* Pt2RhV (Ama2): DFT (r2SCAN) field gradient Vzz (V) -1.34 ×10²¹ V/m², field gradient's asymmetry (V) 0.23, quadrupole coupling size (V) 1.68 MHz, highest NQR line (V) 0.358 MHz, field gradient Vzz (Rh) 2.93 ×10²¹ V/m², field gradient's asymmetry (Rh) 0.28
* Ti4Zn3SrO12 (Im-3): DFT (r2SCAN) field gradient Vzz (Sr) 0.00 ×10²¹ V/m², field gradient Vzz (Zn) 14.7 ×10²¹ V/m², field gradient's asymmetry (Zn) 0.06, quadrupole coupling size (Zn) 43.4 MHz, highest NQR line (Zn) 13.0 MHz, field gradient Vzz (Ti) 0.012 ×10²¹ V/m²